Calculated properties

r²SCAN+U predicts that NaBa3MoO6 (C2/c) has a magnetic moment of 1.00 μB/formula unit.

rev-vdW-DF2 gives ZrTe3 (P21/m) a magnetic moment of 0.00 μB/formula unit.

HSEsol gives LiCaAlN2 (P2/m) a magnetic moment of 0.00 μB/formula unit.

r²SCAN+rVV10 gives Ag<sub>6</sub>BiCO<sub>11</sub> (Imm2, orthorhombic) a magnetic moment of 0.50 μB/formula unit.

r2SCAN predicts that GdRu2B2 (Fddd) has a magnetic moment of 7.02 μB/formula unit.

r2SCAN gives As<sub>2</sub>Mg<sub>2</sub>SeSn (I-4m2, tetragonal) a magnetic moment of 0.00 μB/formula unit.

HSE06 predicts that Cd<sub>7</sub>MgO<sub>8</sub> (P-6m2, hexagonal) has a magnetic moment of 0.00 μB/formula unit.

r2SCAN gives B<sub>2</sub>CsNbO<sub>6</sub> (Pmn2<sub>1</sub>, orthorhombic) a magnetic moment of 0.00 μB/formula unit.

HSEsol predicts that Heusler Ni2VSn (Fm-3m) (remark: in its own antiferromagnetic order) has a magnetic moment of 0.00 μB/formula unit.

LDA gives D022 Pd<sub>3</sub>V (I4/mmm, tetragonal) (remark: not the ground state) a magnetic moment of 0.24 μB/formula unit.

r2SCAN gives SiN (silicon mononitride) (Pbca, orthorhombic) a magnetic moment of 0.00 μB/formula unit.

r2SCAN predicts that CsCuNpSe2S (Cmcm) has a magnetic moment of 3.0 μB/formula unit.